Simulation summary

crystal & symmetry & theory & remark & net spin moment [μ_B/atom] & lab value \\
\hline
K2SnO2 & Pbcn & r2SCAN+rVV10 & - & 0.0 & - \\
Pb3GeTe4 & R3m & r2SCAN+rVV10 & - & 0.0 & - \\
Na2CuGaP2 & Ibam & r2SCAN+rVV10 & - & 0.0 & - \\
Sr2MgN2 & I4/mmm & DFT (r2SCAN) & - & 0.0 & - \\
TlInF6 & R-3 & DFT (PBEsol) & - & 0.0 & - \\
ZrBe2Ge2 & I4/mmm & DFT (PBE) & - & 0.0 & - \\
Mn(NH3)S & P21/m & r2SCAN+rVV10 & - & 0.0 & - \\
RhTh2N2 & I4/mmm & DFT (r2SCAN) & - & 0.0 & - \\
PtCuAl & P4/nmm & DFT (r2SCAN) & - & 0.0 & - \\
LiGaPo2 & P-4m2 & r2SCAN+rVV10 & - & 0.0 & - \\
ThPdSn & P-62m & DFT (r2SCAN) & - & 0.0 & - \\
YbCdPb & P-62m & DFT (r2SCAN) & - & 0.0 & - \\
Li3Mo2N4 & P3m1 & DFT (r2SCAN) & - & 0.0 & - \\
post-titanite CaGe2O5 & - & DFT (r2SCAN) & - & 0.0 & - \\
NiSbO4 & Cmmm & DFT (r2SCAN) & - & 0.2 & - \\
NaUVO6 & Cmcm & r2SCAN+rVV10 & - & 0.0 & - \\
bismuthyl fluoride (BiOF) & F-43m & hybrid DFT (HSE06) & - & 0.0 & - \\
Li2Mn2OS2 & Cmce & DFT (r2SCAN) & - & 0.0 & - \\
Er2Ni2I & Cmmm & DFT (r2SCAN) & 4f moments left out & 0.0 & - \\
lacunar spinel GaV4S8 & F-43m & DFT (PBE) & - & 0.4 & saturation moment per atom = 0.062 μB \\
Li3AsI & P63/mmc & r2SCAN+rVV10 & - & 0.0 & - \\
TmVTeO6 & P-421m & r2SCAN+rVV10 & 4f moments left out & 0.0 & - \\
calcite-type indium(III) borate & R-3c & hybrid DFT (HSE06) & - & 0.0 & - \\
BaCu2Se2 & I4/mmm & optB86b-vdW & - & 0.0 & - \\
monoclinic tungsten(IV) oxide & - & rev-vdW-DF2 & - & 0.0 & - \\
Zr4Nb5WAl2 & Amm2 & DFT (r2SCAN) & - & 0.0 & - \\
colquiriite lithium calcium hexafluoroaluminate & - & DFT (r2SCAN) & - & 0.0 & - \\
NaCa3SbO6 & C2/c & DFT (r2SCAN) & - & 0.0 & - \\
uranium difluoride dioxide (UO2F2) & R-3m & DFT (r2SCAN) & - & 0.0 & - \\
Na3RuO4 & C2/m & DFT (r2SCAN) & - & 0.0 & - \\
AcMoBO6 & P1 & r2SCAN+rVV10 & - & 0.0 & - \\
CsTaB2O6 & Cc & r2SCAN+rVV10 & - & 0.0 & - \\